First-principles data

compound	symmetry	theory	Fe 3d partial density of states at the Fermi level per eV per Fe atom	Pt 5d partial density of states at the Fermi level per eV per Pt atom	Ga 4s partial density of states at the Fermi level per eV per Ga atom	Ga 4p partial density of states at the Fermi level per eV per Ga atom
FePt6Ga	P4/mmm	r²SCAN	0.24	0.78	0.043	0.13